First-principles data

According to r2SCAN, from the optical spectrum, Sc2BiSb (space group R-3m) has an intraband plasma energy ħω_p of 2.58 eV.

According to r2SCAN, from the optical spectrum, BHf2Te MAX phase has an intraband plasma energy ħω_p of 4.17 eV.

According to PBEsol, from the optical spectrum, AuInMg (space group F-43m, no. 216) (wavelength: 633, thickness: 10) has an intraband plasma energy ħω_p of 7.54 eV.

According to r2SCAN, from the optical spectrum, Se3Ta (space group P21/m, no. 11) has an intraband plasma energy ħω_p of 4.80 eV.

According to r2SCAN, from the optical spectrum, B2Co3Y (space group P6/mmm, no. 191) has an intraband plasma energy ħω_p of 3.02 eV.

At the PBEsol, from the optical spectrum level, Ba2BiSb2 (space group Immm, no. 71) (wavelength: 1550, thickness: 10) shows an intraband plasma energy ħω_p of 3.59 eV.

According to r2SCAN, from the optical spectrum, KO6W2 (space group Fm-3m, no. 225) has an intraband plasma energy ħω_p of 4.56 eV.

At the r2SCAN, from the optical spectrum level, CaPbTl2 (space group P4/mmm, no. 123) shows an intraband plasma energy ħω_p of 7.29 eV.

According to r2SCAN+rVV10, from the optical spectrum, I2IrY2 (space group P-3m1, no. 164) has an intraband plasma energy ħω_p of 2.58 eV.

According to r2SCAN, from the optical spectrum, CaGe3Sb3Te (space group P4/mmm, no. 123) has an intraband plasma energy ħω_p of 6.40 eV.

At the r2SCAN+rVV10, from the optical spectrum level, Cu2Ge2Li5 (space group P-3m1, no. 164) shows an intraband plasma energy ħω_p of 4.36 eV.

According to r2SCAN+rVV10, from the optical spectrum, As2Be2Na (space group I4/mmm, no. 139) has an intraband plasma energy ħω_p of 5.24 eV.

According to r2SCAN+rVV10, from the optical spectrum, LuSiZn (space group P-6m2, no. 187) has an intraband plasma energy ħω_p of 4.96 eV.

At the r2SCAN, from the optical spectrum level, BiMgSbSr (space group P4/nmm, no. 129) shows an intraband plasma energy ħω_p of 4.72 eV.

At the r2SCAN, from the optical spectrum level, Ca3In (space group Pm-3m) shows an intraband plasma energy ħω_p of 2.70 eV.

At the r2SCAN+rVV10, from the optical spectrum level, BiS2Ta (space group P-6m2, no. 187) shows an intraband plasma energy ħω_p of 5.39 eV.

At the r2SCAN+rVV10, from the optical spectrum level, GaSb (space group I-4m2, no. 119) shows an intraband plasma energy ħω_p of 8.61 eV.

At the r2SCAN, from the optical spectrum level, rutile NbO2 shows an intraband plasma energy ħω_p of 4.59 eV.

At the r2SCAN, from the optical spectrum level, Cu2Sb (space group P4/nmm, no. 129) shows an intraband plasma energy ħω_p of 6.53 eV.

At the PBEsol, from the optical spectrum level, NiSiY (space group I41md, no. 109) (wavelength: 633, thickness: 10) shows an intraband plasma energy ħω_p of 4.04 eV.

According to r2SCAN, from the optical spectrum, Heusler GaLiPd2 (space group Fm-3m, no. 225) has an intraband plasma energy ħω_p of 6.98 eV.

According to r2SCAN, from the optical spectrum, Y6Se5 (space group C2/m) has an intraband plasma energy ħω_p of 2.62 eV.

At the r2SCAN+rVV10, from the optical spectrum level, C7PSr2 (space group P-1, no. 2) (wavelength: 633, thickness: 10) shows an intraband plasma energy ħω_p of 3.30 eV.

According to r2SCAN+rVV10, from the optical spectrum, Cs2In2Mg4P3 (space group I4/mmm, no. 139) has an intraband plasma energy ħω_p of 4.00 eV.

At the r2SCAN, from the optical spectrum level, AlTi4N5 (space group I4/mmm) shows an intraband plasma energy ħω_p of 6.27 eV.

According to PBEsol, from the optical spectrum, YScP (space group Pnma) (wavelength: 633, thickness: 10) has an intraband plasma energy ħω_p of 2.30 eV.

According to r2SCAN+rVV10, from the optical spectrum, Ac2Se3SnTe4 (space group Amm2, no. 38) has an intraband plasma energy ħω_p of 5.23 eV.